formula  space group  functional  remark  result
NbBe<sub>12</sub>  I4/mmm  PBE  -  total spin moment per formula unit 0.00 μB
MoN2  Fd-3m  r2SCAN+rVV10  -  magnetic moment 0.00 μB/formula unit
Cs<sub>5</sub>SnAs<sub>2</sub>P  P2<sub>1</sub>/c  r2SCAN+rVV10  -  net moment per formula unit 0.00 μB
CrN  I4/mmm  LDA  -  total spin moment 0.00 μB/formula unit
ZrPtSi  P6<sub>3</sub>mc  r²SCAN  -  total magnetic moment 0.00 μB per formula unit
Tl<sub>2</sub>MoOF<sub>5</sub>  I4mm  HSE06+D3  the magnetic order is undecided  magnetic moment per formula unit 1.00 μB
Sn<sub>7</sub>SbO<sub>16</sub>  Immm  r2SCANh  -  net moment 0.00 μB/formula unit
Cr5Te2Se6  C2/m  r²SCAN  -  total spin moment 14.16 μB/formula unit
A15 V<sub>3</sub>Si  -  optB88-vdW  -  net moment per formula unit 0.00 μB
wurtzite AlN  P63mc  r2SCANh  -  magnetic moment 0.00 μB/formula unit
Ba<sub>3</sub>TiO<sub>5</sub>  P4/ncc  r2SCAN+U  -  magnetic moment 0.00 μB per formula unit
BaCuBr<sub>3</sub>  Ama2  r2SCAN+rVV10  -  total magnetic moment per formula unit 0.00 μB
Sn2SeBr2  R-3m  r2SCAN+rVV10  -  magnetic moment 0.00 μB/formula unit
CsLiBrCl  P4/nmm  r2SCAN+rVV10  -  net moment per formula unit 0.00 μB
NbMoO4  P21  r²SCAN  the magnetic order is undecided  net moment 0.00 μB/formula unit
Ti4AgIn  Cmmm  r²SCAN  -  total spin moment per formula unit 0.00 μB
CsPaTe<sub>2</sub>Cl  P2<sub>1</sub>/m  r2SCAN+rVV10  -  net moment 0.00 μB/formula unit
CoRhS<sub>4</sub>  P2<sub>1</sub>/c  r²SCAN  -  magnetic moment per formula unit 2.00 μB
GeAs2  Pbam  r²SCAN  -  magnetic moment 0.00 μB per formula unit
PaZrBi  I4/mmm  PBEsol  -  net magnetic moment 0.00 μB per formula unit
MgScO(BO<sub>3</sub>)  P2<sub>1</sub>/m  r²SCAN  -  total spin moment per formula unit 0.00 μB
KZr<sub>2</sub>Ni<sub>2</sub>Bi<sub>3</sub>  P3m1  r²SCAN  -  total spin moment 0.00 μB/formula unit
PtCrO<sub>2</sub>  R-3m  LDA  not the ground state  magnetic moment 2.94 μB per formula unit
CaAl2Si2-type BaMg2As2  P-3m1  r²SCAN  -  total magnetic moment 0.00 μB/formula unit
LaHSiO<sub>3</sub>  P-62c  r²SCAN  -  total magnetic moment per formula unit 0.00 μB
Ba<sub>6</sub>N<sub>3</sub>ClF<sub>2</sub>  P-3m1  r2SCAN+rVV10  -  total magnetic moment 0.00 μB/formula unit
Ti<sub>15</sub>Mo<sub>5</sub>N<sub>19</sub>  P4/m  r²SCAN  -  magnetic moment 0.00 μB/formula unit
Ga<sub>4</sub>Ge<sub>3</sub>SiSe<sub>4</sub>  P-3m1  r2SCAN+D4  -  total magnetic moment per formula unit 0.00 μB
Zr<sub>2</sub>GaC MAX phase  -  r²SCAN  -  total spin moment per formula unit 0.00 μB
Lu<sub>3</sub>BeB<sub>5</sub>  P-62m  r²SCAN  -  total spin moment 0.00 μB per formula unit
Gd2O3  Ia-3  r²SCAN  the magnetic order is undecided  net moment 0.00 μB per formula unit
LiOsF<sub>6</sub>  R-3  HSE06  other calculations of this phase find no net moment  net moment per formula unit 3.00 μB